DFT results

| crystal | symmetry | method | free-carrier plasma frequency [eV] | √⟨v_F²⟩ [×10⁵ m/s] | figure of merit ρ_0λ [×10⁻¹⁶ Ω m²] | minimum plasma frequency [eV] | maximum Drude plasma frequency [eV] | resistivity × MFP along the best axis [×10⁻¹⁶ Ω m²] |
|---|---|---|---|---|---|---|---|---|
| HgMn4PaS8 | R3m | r²SCAN | 1.22 | 2.10 | 72.9 | 0.70 | 1.41 | 55.5 |